formula	symmetry	system	method	result
Ca₂Ag₃RuO₆	C2/m, No. 12	at 300 kelvin	r²SCAN	frequency below which heat is carried in 100 nm grains (50%) 119 cm-1; frequency below which heat is carried in 100 nm grains (90%) 241 cm-1
silver(II) triflate	P1̄, No. 2	-	r2SCAN+rVV10	elastic constant (C11) 41.5 GPa; elastic constant (C12) 9.3 GPa; elastic constant (C13) 9.4 GPa; elastic constant (C22) 22.5 GPa; elastic constant (C23) 10.8 GPa; elastic constant (C33) 38.8 GPa
Cd₂HgS₂Se	Imm2, No. 44	(010) facet, 4.2 Å slab	r2SCAN+D3(BJ)	surface energy 0.40 J/m2
YHg3	P63/mmc	-	r²SCAN	highest phonon energy 18 meV